Computed values

r²SCAN predicts that a (011̄1)-oriented Th₂(CN₂)N₂ surface (P3̄m1) (remark: on (01−11), next to N and Th) has a H₂ dissociation barrier starting from the gas-phase molecule at the r2SCAN level of 0.36 eV, a r2SCAN H₂* dissociation barrier of 0.46 eV, an E_TS(H₂ dissociation, r²SCAN) of 0.36 eV and a r2SCAN dissociative adsorption energy of H₂ (adjacent fragments) of 0.03 eV.